Simulation summary

NdCrO3 (neodymium orthochromite) (Pnma), at 300 K; r²SCAN+U; cubic forces at classical thermal displacements percent of harmonic: 14; four phonon percent of heat carrying phonons scattering: 5; tunnelling percent of conductivity: 4
F8In2Mg (C2/m), at 300 K; r2SCAN; cubic forces at classical thermal displacements percent of harmonic: 19; four phonon percent of heat carrying phonons scattering: 11; tunnelling percent of conductivity: 10
Ba2F6OTi (Cc), at 300 K; r2SCAN; cubic forces at classical thermal displacements percent of harmonic: 19; four phonon percent of heat carrying phonons scattering: 10; tunnelling percent of conductivity: 26
AlCr2O6V (R3), at 600 K; r²SCAN+U; cubic forces at classical thermal displacements percent of harmonic: 18; four phonon percent of heat carrying phonons scattering: 5; tunnelling percent of conductivity: 5
GaInN2 (I-42d), at 300 K; r2SCAN; cubic forces at classical thermal displacements percent of harmonic: 15; four phonon percent of heat carrying phonons scattering: 4; tunnelling percent of conductivity: 0.00
GdO6RhSr3 (R-3c), at 600 K; r2SCAN; cubic forces at classical thermal displacements percent of harmonic: 21; four phonon percent of heat carrying phonons scattering: 9; tunnelling percent of conductivity: 20
AgO6TaTe (P-31c), at 300 K; r2SCAN; cubic forces at classical thermal displacements percent of harmonic: 14; four phonon percent of heat carrying phonons scattering: 16; tunnelling percent of conductivity: 10
CaLu2O4 (Fd-3m), at 600 K; r2SCAN; cubic forces at classical thermal displacements percent of harmonic: 22; four phonon percent of heat carrying phonons scattering: 7; tunnelling percent of conductivity: 8